When Mg$_{2}$V$_{3}$O$_{8}$ (P6$_{3}$mc) is calculated with r²SCAN+U shifted to the HSE06 gap, the calculated blueshift of the absorption onset from the bandgap is 0.00 eV, the direct optical absorption onset E$_{onset}$ at 10 μm⁻¹ is 2.55 eV, the coefficient of direct absorption for 589 nm light is 0.00 per μm and the photovoltaic efficiency limit of a 0.5 μm film from direct optical transitions is 12.9 %.
We ran r²SCAN shifted to the HSE06 gap on Bi$_{6}$AmO$_{12}$ (R-3) and found that its calculated blueshift of the absorption onset from the bandgap is 0.20 eV, its direct optical absorption onset E$_{onset}$ at 10 μm⁻¹ is 1.23 eV and its photovoltaic efficiency limit of a 0.5 μm film from direct optical transitions is 25.6 %.
We ran r²SCAN+rVV10 shifted to the HSE06 gap on K$_{2}$SrHfTe$_{4}$ (P2/m) and found that its calculated blueshift of the absorption onset from the bandgap is 0.12 eV, its direct optical absorption onset E$_{onset}$ at 10 μm⁻¹ is 2.46 eV, its coefficient of direct absorption for 589 nm light is 1.0 per μm and its photovoltaic efficiency limit of a 0.5 μm film from direct optical transitions is 24.5 %.
When Cs$_{2}$BaCu$_{2}$F$_{7}$ (I4/mmm) is calculated with r²SCAN shifted to the HSE06 gap, the calculated blueshift of the absorption onset from the bandgap is 0.11 eV, the direct optical absorption onset E$_{onset}$ at 10 μm⁻¹ is 0.69 eV, the coefficient of direct absorption for 589 nm light is 0.28 per μm and the photovoltaic efficiency limit of a 0.5 μm film from direct optical transitions is 13.0 %.
When AcPuPO$_{2}$ (Cmcm) is calculated with r²SCAN shifted to the HSE06 gap, the calculated blueshift of the absorption onset from the bandgap is 0.00 eV, the coefficient of direct absorption for 589 nm light is 13 per μm and the photovoltaic efficiency limit of a 0.5 μm film from direct optical transitions is 27.2 %.
When Ba$_{4}$Pd$_{2}$PtO$_{10}$ (P2$_{1}$/c) is calculated with r²SCAN shifted to the HSE06 gap, the calculated blueshift of the absorption onset from the bandgap is 0.01 eV, the direct optical absorption onset E$_{onset}$ at 10 μm⁻¹ is 2.69 eV, the coefficient of direct absorption for 589 nm light is 0.00 per μm and the photovoltaic efficiency limit of a 0.5 μm film from direct optical transitions is 15.3 %.
We ran r²SCAN shifted to the HSE06 gap on AgRhS$_{2}$ (P6$_{3}$/mmc) and found that its calculated blueshift of the absorption onset from the bandgap is 0.36 eV, its direct optical absorption onset E$_{onset}$ at 10 μm⁻¹ is 2.18 eV and its photovoltaic efficiency limit of a 0.5 μm film from direct optical transitions is 18.0 %.
When Hg$_{3}$VO$_{2}$F$_{6}$ (C2/m) is calculated with r²SCAN+U+rVV10 shifted to the HSE06 gap, the calculated blueshift of the absorption onset from the bandgap is 0.51 eV, the direct optical absorption onset E$_{onset}$ at 10 μm⁻¹ is 4.93 eV, the coefficient of direct absorption for 589 nm light is 0.00 per μm and the photovoltaic efficiency limit of a 0.5 μm film from direct optical transitions is 3.1 %.